TaWO4 [Cmmm] by PET-MAD-S 1.6 (machine-learned potential) → conventional cell volume (Z = 2) 136.5 Å³
Ga₂AlInSe₆ [Cm, #8] by HSE06 hybrid DFT → conventional cell volume 475.0 Å³, number of formula units Z 2
Ga₂AgHf [P4/mmm, #123] by DFT-LDA → volume of the conventional unit cell (Z = 1) 65.17 Å³
Mo₄Ti₅ [P3̄m1, #164] by HSE06 hybrid DFT → conventional cell volume 143.8 Å³, number of formula units Z 1
TlAg₂RbSe₂ [C2/m, #12] by DFT (PBEsol) → unit cell volume (Z = 8) 1289 Å³
NaRh2O4 [Pnma] by r2SCAN meta-GGA → cell volume 293.2 Å³, number of formula units Z 4
Ta3Cr2Mo4 [P-3m1] by SevenNet-l3i5 (machine-learned potential) → unit cell volume 141.9 Å³, number of atoms in the cell 9
AgPd₈As₂ [C2/m, #12] by r2SCAN meta-GGA → volume of the conventional unit cell 351.1 Å³, number of formula units Z 2
Al₃PAs₂ [I4̄m2, #119] by DFT (PBEsol) → unit cell volume (Z = 2) 265.4 Å³
AlInScN₃ [Cm, #8] by MACE-MPA-0 (machine-learned potential) → conventional cell volume 325.7 Å³, number of atoms in the cell 24
Ag₈ScZr [P4/m, #83] by optB88-vdW → unit cell volume (Z = 1) 180.8 Å³
Ti4Nb5Re [P4/m] by r2SCAN meta-GGA → unit-cell volume 171.5 Å³, number of formula units Z 1
In₃Ru [P4₂/mnm, #136] by r2SCAN meta-GGA → unit cell volume 359.8 Å³, number of formula units Z 4
InPtCd [F4̄3m, #216] by DFT (PBEsol) → conventional cell volume 255.9 Å³, number of formula units Z 4, volume per atom 21.33 Å³
FeTlCl₃ [C2/m, #12] by r²SCAN+U+rVV10 → unit cell volume (Z = 4) 549.6 Å³
SnGaPt₆Ba₂ [C2/m, #12] by r2SCAN meta-GGA → cell volume V (20 atoms) 460.0 Å³